Calculated properties

N₂RaSi (Cmce) by r2SCAN meta-GGA -> formation energy per atom -1.26 eV per atom
V₃Zn₆Al₂Ga intermetallic (C2/m) by r2SCAN meta-GGA -> formation energy per atom -0.19 eV per atom
ThMnAlGe (thorium manganese aluminum germanide) (Cmcm) by r2SCAN meta-GGA -> formation energy per atom -0.53 eV per atom
SrCaMgF₆ (strontium calcium magnesium fluoride) (P3̄1c) by r2SCAN meta-GGA -> formation energy per atom -4.03 eV per atom
V₂NiRh intermetallic (P4/mmm) by r2SCAN meta-GGA -> formation energy per atom -0.31 eV per atom
BaMgZnBi₂ intermetallic (Cmc2₁) by MACE-MPA-0 (machine-learned potential) -> formation energy per atom -0.45 eV per atom
BiInSnGeTe6 (R3) by r2SCAN+rVV10 -> formation energy per atom -0.23 eV per atom
Y₂Ir₁₂P₇ (yttrium iridium phosphide) (P3̄) by r2SCAN meta-GGA -> formation energy per atom -0.74 eV per atom
Ga₃Ge₆Hf₆SiTe₂ (Imm2) by r2SCAN+rVV10 -> formation energy per atom -0.61 eV per atom
Cs3CuHg2F9 (C2/m) by r2SCAN meta-GGA -> formation energy per atom -2.24 eV per atom
Mg2Au8Zn (Immm) by r2SCAN meta-GGA -> formation energy per atom -0.31 eV per atom
indium(I) selenide (In₂Se) (I4₁/amd) by r2SCAN+rVV10 -> formation energy per atom -0.38 eV per atom
SSe₃Te₂Ti₃ (P3m1) by DFT-LDA -> formation energy per atom -1.05 eV per atom
C₁₂H₉N₅PtS₂ (P1̄) by r2SCAN+rVV10 -> formation energy per atom 0.04 eV per atom
MgFeO₂ (magnesium iron oxide) (Amm2) by r2SCAN+U -> formation energy per atom -2.18 eV per atom
MoNbPd₄ intermetallic (Pmmm) by optB88-vdW (remark: doubtful: it includes the strain energy of another functional's geometry) -> formation energy per atom -0.27 eV per atom